DFT results

Compound	Symmetry	Theory	Remark	Total spin moment [μB per formula unit]
orthorhombic ferrous orthosilicate (Fe2SiO4)	Pnma	HSE06	-	0.00
tetragonal Mo-Co-Ni compound Mo2CoNi	I4/mmm	LDA	-	0.00
tetragonal V-Mn-Ru compound V2MnRu3	P4/mmm	vdW-DF	not the ground state	4.31
tetragonal barium actinium platinum oxide BaAc2PtO5	P4/mbm	r2SCAN	-	0.00